{"compound": "InGaSTe₂", "space_group": "#9", "system": "-1.5% biaxial strain parallel to (001), zero out-of-plane strain", "method": "DFT-PBEsol", "lowest ω_opt(Γ) (< 0 if imaginary) [1/cm]": 34.90}